Calculated properties

ScMg₃Au₂ (space group Pmc2₁, #26), (011) slab, terminated by a half-occupied layer of Mg over Au and Mg by r2SCAN meta-GGA → work function φ 3.5 eV
La2Ir5B4 (space group Fmmm), (010) surface by r2SCAN meta-GGA → work function φ 3.0 eV
RuCo₆ (space group R3̄, #148), (101̄1) slab, 8.3 Å film by HSE06 hybrid DFT → work function φ 4.4 eV
Au₂AgZn₄ (space group R3̄m, #166), (0001) slab, 13.8 Å film by HSE06 hybrid DFT (remark: doubtful) → work function φ 4.1 eV
beta′-Mg₉Si₅, (101̄0) slab, terminated by 2 Mg over Mg₃Si₃ by r2SCAN meta-GGA → work function φ 3.7 eV
CoPd₅Si₂ (space group P2₁/m, #11), (111̄) slab by r2SCAN meta-GGA → work function φ 4.6 eV
CdSb₂ (space group P3̄m1, #164), (112̄2) slab by r2SCAN+D4 → work function φ 4.6 eV
orthorhombic SrRuO₃, (001) slab by r2SCAN meta-GGA → work function φ 4.3 eV; vs experiment: SrRuO3 (Pnma): work function = 5.3 eV (approximate value)